Simulation summary

| formula | symmetry | method | result |
|---|---|---|---|
| La2 Li3 N3 | R-3m, rhombohedral | DFT (r2SCAN) | crystallographic density Dx 5.36 g/cm3; formation energy ΔEcp relative to the most competing phases 36 meV/atom; atomization energy per atom 4.32 eV/atom |
| WMnB | P-62m | DFT (PBE) | crystallographic density Dx 13.09 g/cm3; formation energy ΔEcp relative to the most competing phases -36 meV/atom; atomization energy per atom 6.58 eV/atom; total DOS at the Fermi energy 0.68 per eV per atom |
| lanthanum pentaphosphide | P21/m, monoclinic | DFT (r2SCAN) | crystallographic density Dx 3.67 g/cm3; formation energy ΔEcp relative to the most competing phases -14 meV/atom; atomization energy per atom 4.17 eV/atom |
| Cd2ZnTe3 | Cc | r²SCAN+rVV10 | crystallographic density Dx 5.77 g/cm3; formation energy ΔEcp relative to the most competing phases 4 meV/atom; atomization energy per atom 2.49 eV/atom |